1. Sc3CoIn3Ge2 (P-62m): DFT-r2SCAN DOS at the Fermi level 0.30 per eV per atom
2. CuMn3(PO4)4(001) (Pm, monoclinic), terminated by O over P, O, 2 O and Cu: DFT-r2SCAN (remark: The work function lies outside the usual range, so it may be wrong) vacuum work function 8.82 eV